DFT results

crystal	space group	functional	result
Ba₁₂CoHf₁₀TaO₃₆	No. 160	r²SCAN+rVV10	cell volume (hexagonal axes) 2596 Å³; number of formula units Z 3
AgCu2IrCl8	P-1	r²SCAN+U	cell volume 272.0 Å³; number of formula units Z 1
Be₄ZrN₄	No. 15	DFT-r2SCAN	cell volume 310.3 Å³; number of formula units Z 4; volume per atom 8.620 Å³
IrSbAs	P21/c	r²SCAN+rVV10	cell volume 236.6 Å³; number of formula units Z 4
SrPtSi₂	No. 166	DFT-PBEsol	cell volume (hexagonal axes, Z = 3) 242.1 Å³
FeB (iron monoboride)	No. 187	SCAN	cell volume 15.90 Å³; number of formula units Z 1
Cs₃Nb₉Sb₇	No. 187	r²SCAN+rVV10	cell volume (Z = 1) 529.3 Å³
Rb₂SeBr₆	No. 139	DFT-PBE	cell volume 639.7 Å³; number of atoms in the cell 18
Ir₁₁Pt₂CdSn₁₂Bi₂	No. 164	DFT-r2SCAN	cell volume (28 atoms) 571.5 Å³; volume per atom 20.41 Å³
Cs2CeCo2O6	R-3m	r²SCAN+U	cell volume (hexagonal axes) 631.3 Å³; number of formula units Z 3
Y₂Pt₂Au	No. 71	DFT-r2SCAN	cell volume (Z = 2) 212.5 Å³
CaTaNO₂	No. 26	MACE-MPA-0 (machine-learned potential)	cell volume 130.1 Å³; number of atoms in the cell 10; volume per atom 13.01 Å³
C15 ZrV₂	-	r²SCANh	cell volume 422.4 Å³; number of formula units Z 8
TeIBr	No. 11	DFT-r2SCAN	cell volume (6 atoms) 217.4 Å³; volume per atom 36.23 Å³
BaSiF6	R-3m	DFT-HSE06	cell volume (hexagonal axes, 24 atoms) 318.6 Å³
MgO₂ (magnesium dioxide)	No. 205	DFT-PBEsol	cell volume (Z = 4) 113.4 Å³